Formula; Symmetry; Theory; Remark; Result
NaBC; P63/mmc, no. 194; r2SCAN; -; magnetic moment per formula unit 0.00 μB
Ba3Zr2VO9; C2/m, no. 12; r2SCAN+U; -; total magnetic moment 0.00 μB per formula unit
Li3FeO4; Pmn21; r2SCAN+U; -; net magnetic moment 0.00 μB/formula unit
FeCo2Rh9; P4/mmm, no. 123; r2SCAN; -; net magnetic moment 12.01 μB/formula unit
FeCo2Ga3; P4/mmm, no. 123; MVS; "doubtful: the cells may be in different spin or electronic states, so their differences needn't come from the stated change; other calculations of this phase find no net moment"; magnetic moment 3.25 μB/formula unit
Ga13Al14Ge2As27; R3, no. 146; HSEsol; -; net magnetic moment 0.00 μB/formula unit
Ba23GeSb8(BO3)8; P3m1, no. 156; r2SCAN; -; net moment per formula unit 0.00 μB
Co2Cu2Ni; C2/m, no. 12; r2SCAN; another spin order may be lower; magnetic moment 4.36 μB/formula unit
Zr4O5N2; P1, no. 1; r2SCAN; -; total magnetic moment 0.00 μB per formula unit
Ru3Ta4O14; P42/mnm, no. 136; r2SCAN; the magnetic order is undecided; magnetic moment per formula unit 2.00 μB
Co2N (dicobalt nitride); Pbcn, no. 60; r2SCAN; -; magnetic moment per formula unit 0.00 μB
Li3GaSn2; I41/amd, no. 141; r2SCAN; -; net magnetic moment 0.00 μB/formula unit
TiMnPtZn; I-4m2, no. 119; HSE06; -; magnetic moment per formula unit 0.00 μB
LiCa2FeN2; P42/mnm, no. 136; r2SCAN; -; net moment per formula unit 0.00 μB
Si2Se3; P63/mmc, no. 194; r2SCAN+rVV10; -; net magnetic moment 0.00 μB per formula unit
GaS2; P-1; r2SCAN+D4; -; total spin moment 0.00 μB per formula unit
EuMn2O5; Pbam, no. 55; r2SCAN; the magnetic order is undecided; total spin moment 7.00 μB per formula unit
orthorhombic MnFeP; Pnma; PBE; -; total magnetic moment 2.42 μB per formula unit
Ti2TaCo2Si3; Cmcm, no. 63; PBE; -; net moment m per formula unit 0.00 Bohr magnetons
Rb2FeBr4; I4/mmm; r2SCAN+rVV10; not the ground state; magnetic moment 4.00 μB per formula unit
ilmenite-type CoMnO3; -; r2SCAN+U; -; total spin moment 0.00 μB/formula unit
IrAgCu2Co4; P3m1, no. 156; mBEEF; another spin order may be lower; magnetic moment 8.20 μB per formula unit
IrAg8Ge8Si7P24; Cm, no. 8; r2SCAN; -; net magnetic moment 0.00 μB per formula unit
MnIn2SbSe6; C2/c, no. 15; r2SCAN+rVV10; -; net moment m per formula unit 4.0 Bohr magnetons